| compound | space group | theory | result |
|---|---|---|---|
| ZnCu₂Pd₃ | P4/mmm | DFT-r2SCAN | enthalpy of formation -0.32 eV/atom |
| Al₂CuIrW₂ | F222 | DFT-PBEsol | room-temperature resistivity 32.1 μΩ cm |
| Co₂Mo₂W | I4mm | LAK | net magnetic moment μ 0.45 μB per atom |
| CaRbAs | P4/nmm | r2SCAN+rVV10 | elastic modulus c11 50.3 GPa; elastic modulus c12 5.9 GPa; elastic modulus c13 16.8 GPa; elastic modulus c33 39.6 GPa; elastic modulus c44 6.8 GPa; elastic modulus c66 20.8 GPa |